Simulation summary

Crystal  Space group  System  Functional  Remark  Result
Cd3Mn2Te5  I-4m2  -  r2SCAN+rVV10 shifted to the HSE06 gap  -  calculated optical absorption onset relative to E_g 0.03 eV; direct absorption edge (α = 10 μm⁻¹) 2.93 eV; α_direct at λ = 589 nm 0.00 per μm; limiting efficiency of a 0.5-micrometre-thick solar cell based on the direct absorption spectrum 16.1 %
Ir4RhTi  Cmmm  -  r²SCAN  -  position of the reflectivity dip 520 nm; R at the reflectance dip 66 %
Al3GaN4  Cm  Al self-interstitial  r2SCAN with HSE06 band edges  further charges may be stable  number of unpaired electrons (q = +3) 0.00; number of unpaired electrons (q = +1) 0.00; number of unpaired electrons (q = 0) 1; number of unpaired electrons (q = -1) 0.00
Sn2CaSrO6  Pmn2_1  at 600 K  r²SCAN  -  force from third-order IFCs as % of that from second-order IFCs at classical thermal displacements 21; percentage contribution of four-phonon processes to the scattering of heat-carrying phonons 18; wave-like tunneling share of κ_L in percent 29
ZnCuPdCa  R3m  -  r²SCAN  -  real part ε_1 of the complex permittivity for 633 nm light -6.3; imaginary part of the dielectric constant at a wavelength of 633 nm 4.1
Sn2Ca3O7  Cmc2_1  (0 1 0) facet, outermost layer 4 O, subsurface 3 O, from the bulk band edges  HSE06  -  surface electron affinity 2.74 eV
CsBSe3  Cc  -  r2SCAN+rVV10  -  effective electron mass at 7° to the c direction 1.1 m_0; m_e* (7° from a*) 2.5 m_0; electron effective mass m_e* along the b direction 3.1 m_0
Bi2Sr2O7  Imma  -  PBEsol  -  bulk modulus B_0 113 GPa
MoPt5  Cmmm  -  PBEsol  -  lowest zone-center optical phonon frequency (negative if imaginary) 95.72 cm^-1
CoCs2TeO6  C2/m  -  r2SCAN+U  -  Co magnetic moment 1.08 Bohr magnetons
RhMn4Ta5  P4/mmm  -  PBEsol  -  lowest zone-center optical phonon frequency (negative if imaginary) 44.00 cm^-1
oxovanadium(V) phosphate (VPO5)  P4/nmm  atomically thin sheet, 2 layers  HSE06+D3  -  cleavage energy E_cl 0.28 J m⁻²